First-principles data

tetragonal Al2 Mg1 Rh4 Zn1 [P4/mmm] by r²SCAN => 4d-projected local density of states at the Fermi level per eV per rhodium atom 0.36, 3d-projected local density of states at the Fermi level per eV per zinc atom 0.016, 3p-projected local density of states at the Fermi level per eV per aluminum atom 0.16
amorphous Al0.25Hf0.125O0.625, zirconium dopant on an aluminum site, site average by HSE (remark: this method missed its lab check; a learned potential made the glass) => vertical defect level above Ev, charge state 0 to +1 3.22 eV, vertical trap depth below the conduction band edge for q = 0 → +1 2.51 eV, vertical defect level above Ev, charge state -1 to 0 3.43 eV, vertical trap depth below the conduction band edge for q = -1 → 0 2.25 eV